DFT results

r²SCAN+rVV10 run on GaSi2Sb (space group P-42m, No. 111) finished: E_f = -0.02 eV/atom
WC run on SrPd2GaSi (space group P4/nmm, No. 129) finished: near-Fermi-level density of states (DOS, window half-width ≈ 0.4 eV) = 0.566 states/eV per atom
HSE06 run on alpha-NaFeO2 (space group R-3m, No. 166) (remark: not the ground state) finished: largest on-site spin moment = 4.181 Bohr magnetons; vs expt.: NaFeO2 (β, Pna21): ordered moment 4.2 μB (for Fe, 290 K)
r²SCAN+rVV10 run on Ba4As2P (space group I-42d, No. 122) finished: As magnetic moment = 0.14 Bohr magnetons, P magnetic moment = 0.12 Bohr magnetons
r²SCAN run on Cd5(BO3)3F (space group Cm, No. 8) finished: mn* at 16° to the bc-plane normal = 0.37 mₑ, electron effective mass me* along the b direction = 0.40 mₑ, electron m* at 16° relative to the c axis = 0.42 mₑ
r²SCAN+rVV10 run on C20H34N2NiO10 (space group P-1, No. 2) finished: spontaneous magnetization = 0.045 T
r²SCAN run on Sc3FeGa3 (space group C2/m) finished: E_f = -0.53 eV/atom
HSE06 run on YbPo (space group Fm-3m, No. 225) finished: calculated bandgap energy = 1.26 eV
HSE06 run on cubic Y2O3 (space group Ia-3, No. 206), Zr–Al complex (Zr_Y–Al_Y) finished: μ_spin(q = +2) = 1 Bohr magnetons, μ_spin(q = +1) = 0 Bohr magnetons, μ_spin(q = 0) = 1 Bohr magnetons, μ_spin(q = -1) = 0 Bohr magnetons
r²SCAN+U run on Er2Mn2O7 (space group Fd-3m), at 300 K finished: phonon frequency below which 50% of the heat is carried for a grain size of 100 nm = 85 cm^-1, phonon frequency below which 90% of the heat is carried for a grain size of 100 nm = 350 cm^-1
r²SCAN+rVV10 with HSE06 band edges run on TiGeTe6 (space group C2/m, No. 12), H interstitial (H_i), at the defect's most favorable μ limit finished: formation energy at the VBM for charge state +1 = 1.28 eV, formation energy at the VBM for charge state 0 = 1.82 eV, formation energy at the VBM for charge state -1 = 2.08 eV
PET-OMAD-S (machine-learned potential) run on Ir2B3 (space group P6_3/mmc, No. 194) finished: bulk modulus B0 = 291 GPa
PBEsol run on Al4SnSb2Se (space group I-42m, No. 121) (remark: doubtful) finished: CBM effective mass = 0.11 mₑ
r²SCAN, against HSE06's band edges run on WMoO6 (space group Amm2, No. 38), vanadium dopant on a Mo site finished: donor level below the CBM = 1.61 eV, defect acceptor level above the valence band edge = 1.12 eV, deepest defect level measured from the nearest band edge = 1.12 eV
HSE06 run on Cu2Mg(PO4)2 (space group P1, No. 1), (100) surface plane, outermost layer half a plane of Cu, subsurface O, O and Cu, from the bulk band edges finished: surface electron affinity χ = 3.93 eV
r²SCAN+U run on MgMnO2 (space group Fd-3m) finished: average Bader charge of Mg = 1.75 e, average Bader charge of Mn = 1.47 e, average Bader charge of O = -1.61 e
HSE06 + spin-orbit coupling run on SrSeO3 (space group P2_1/m, No. 11), conduction electrons finished: Seebeck coefficient S at T = 300 K and doping concentration 1e+18 cm⁻³ = -615 μV K⁻¹, Seebeck coefficient S at T = 300 K and doping concentration 1e+19 cm⁻³ = -417 μV K⁻¹, Seebeck coefficient S at T = 300 K and doping concentration 1e+20 cm⁻³ = -230 μV K⁻¹, Seebeck coefficient S at T = 300 K and doping concentration 1e+21 cm⁻³ = -87 μV K⁻¹
r²SCAN + spin-orbit coupling run on beta-SnS (space group Cmcm, No. 63) (remark: The undoped crystal's own electrons and holes change the coefficient by 10 μV/K or more up to 10¹⁸ per cm³ at 600 K and up to 10¹⁹ at 900 K, and the second set's often at heavier doping and lower temperature too. Those values hang on the gap, and on giving electrons and holes the same relaxation time. r2SCAN usually makes a gap too narrow. HSE06 gives these bands a gap of 0.55 eV) finished: c-axis electrical conductivity per relaxation time σ/τ of the undoped material at 300 K = 0.0059 ×10¹⁸ per Ω m s, c-axis electrical conductivity per relaxation time σ/τ of the undoped material at 600 K = 0.31 ×10¹⁸ per Ω m s, c-axis electrical conductivity per relaxation time σ/τ of the undoped material at 900 K = 1.5 ×10¹⁸ per Ω m s
r²SCAN+rVV10 run on AgS2 (space group C2/m), at 600 K finished: phonon frequency below which 50% of the heat is carried for a grain size of 100 nm = 48 cm^-1, phonon frequency below which 90% of the heat is carried for a grain size of 100 nm = 86 cm^-1
r²SCAN+U run on Co7MnAu8O16 (space group C2/m, No. 12) finished: V/N = 11.2 Å³ per atom
r²SCAN run on Ni12GaSn3 (space group P4/mmm) finished: electric field gradient Vzz at Ga = -0.02 ×10²¹ V/m²
r²SCAN+D3(BJ)+SOC run on Zr6SiP2 (space group P-62m, No. 189) finished: near-Fermi-level density of states (DOS, window half-width ≈ 0.2 eV) = 0.291 states/eV per atom
r²SCAN+rVV10 run on C21H16O2S (space group P1, No. 1) finished: calculated Eg^dir = 3.18 eV
r²SCAN run on SnTi gate on HfO2 (remark: a learned potential made the glass; this method failed a lab check: effective work function on HfO₂) finished: Φm,eff = 3.770 eV
r²SCAN run on Ni3SnS4 (space group C2, No. 5) (remark: has imaginary modes; may be too low, without LO-TO splitting) finished: maximum phonon frequency = 337 cm^-1
BEEF-vdW run on Ga3BP4 (space group Pmm2, No. 25) finished: calculated bandgap energy = 1.07 eV
r²SCAN+rVV10 run on LiTlLaTe4 (space group P4/nmm, No. 129) finished: minimum anti-site pair energy = -0.12 eV
r²SCAN with HSE06 band edges run on Cu10Te4S13 (space group Cm), Cu vacancy, site 2a at 0 0 0, in the growth that favours it most (remark: further charges may be stable) finished: E_form (EF at midgap) = 0.18 eV
HSE06 run on CaCu2SiS4 (space group I-42m, No. 121), +0.8% [100] uniaxial strain finished: calculated smallest direct gap = 3.285 eV, E(ε) − E(0) = 0.187 meV/atom, stress along the uniaxial loading direction (positive for tension) = 0.380 GPa
PBEsol run on chalcopyrite CuGaTe2 (space group I-42d, No. 122), -0.75% [001] uniaxial strain finished: lowest q = 0 optical phonon frequency ν_opt (minus sign if imaginary) = 55.34 cm^-1
r²SCAN+rVV10 run on Na8UO6 (space group R-3, No. 148) (remark: may be too low, without LO-TO splitting) finished: maximum phonon frequency = 603 cm^-1
r²SCAN+rVV10 run on MnPSe3 (space group C2/m, No. 12) finished: CBM effective mass = 1.00 mₑ